[DFT-HSE06] In2PbBr2I2 [C2/m], +2.4% biaxial strain in the (100) plane: calculated min. direct gap = 2.194 eV
[DD-RSH-CAM] tetragonal CaO2 [No. 139]: calculated min. direct gap = 7.356 eV